Computed values

Within DFT-PBEsol, LiIr2Sn [Fm-3m] is found to have a calculated band-gap energy of 0.00 eV.

Within DFT-r2SCAN, Ti4Co7Si3 [R-3] is found to have a mean atomic volume of 11.9 Å³/atom.